trigonal InGa3Sb2As2 (P3m1), +3.6% strain along [1-100], no Poisson relaxation / r²SCAN / mean distance to the nearest neighbour 2.593 Å / shortest distance from Sb to its first shell of neighbours 2.645 Å / longest distance from Sb to its first shell of neighbours 2.758 Å
hexagonal BaSrO2 (P-6m2), +2% strain along [11-20], no Poisson relaxation / GGA-PBEsol / mean distance to the nearest neighbour 2.611 Å / shortest distance from O to its first shell of neighbours 2.589 Å / longest distance from O to its first shell of neighbours 2.701 Å
CaTeSe2 (P4mm), on the lattice of BaTeSe2 / GGA-PBEsol / mean distance to the nearest neighbour 2.837 Å / mean distance from the Ca site to its 8 nearest neighbours 3.454 Å
monoclinic Fe4Pt2Pd2Ni(100) slab (C2/m), d_slab = 5.4 Å / r²SCAN / mean distance to the nearest neighbour 2.500 Å / distance between the film's outermost nuclei 4.179 Å / shortest distance between two atoms 2.476 Å
V7Mo2 (C2/m), +2.25% biaxial strain in the (100) plane, other dimensions held / r²SCAN / mean distance to the nearest neighbour 2.625 Å / shortest distance from Mo to its first shell of neighbours 2.607 Å / longest distance from Mo to its first shell of neighbours 2.669 Å
tetragonal Ti2PdNi2(100) slab (P4/mbm), d_slab = 10.1 Å / r²SCAN / mean distance to the nearest neighbour 2.465 Å / distance between the film's outermost nuclei 8.661 Å / shortest distance between two atoms 2.360 Å
rhombohedral AuSn2Sb(11-20) slab (R3m), d_slab = 4.1 Å / r²SCAN / mean distance to the nearest neighbour 2.780 Å / distance between the film's outermost nuclei 3.143 Å / shortest distance between two atoms 2.743 Å
orthorhombic RhCoCuAl3(010) slab (Amm2), d_slab = 4.1 Å / r²SCAN / mean distance to the nearest neighbour 2.474 Å / distance between the film's outermost nuclei 2.466 Å / shortest distance between two atoms 2.414 Å
CuGaAl (P4/nmm), (101) surface, 9.9 Å film / r²SCAN / mean distance to the nearest neighbour 2.444 Å / distance between the film's outermost nuclei 7.903 Å / shortest distance between two atoms 2.410 Å
tetragonal Y2CuSn (P4/mmm), in the Y2AgSn lattice / r²SCAN / mean distance to the nearest neighbour 3.213 Å / mean distance from the Cu site to its 14 nearest neighbours 3.424 Å
tetragonal CsRb3Se2 (P-4m2), in the CsRb3S2 lattice / HSE06 / mean distance to the nearest neighbour 3.405 Å / mean distance from the Se site to its 8 nearest neighbours 3.416 Å
orthorhombic ZrTaNb6 (Amm2), applied [001]–[010] shear of +3.6% / r²SCAN / mean distance to the nearest neighbour 2.828 Å / shortest distance from Nb to its first shell of neighbours 2.803 Å / longest distance from Nb to its first shell of neighbours 3.573 Å